Q: What does r²SCAN give for Zn2Er (space group #74)?
A: The superconducting gap with the 4f electrons treated as nonmagnetic is 0.052 meV, the London penetration depth λL without 4f magnetic moments is 54 nm, the superconducting ξ with 4f magnetism excluded is 1500 nm, the electronic specific heat coefficient γ including electron-phonon enhancement is 4.7 mJ/(K² mol of formula units), the N(EF) for both spins is 0.47 per eV per atom and the plasma frequency ωp is 4.4 eV.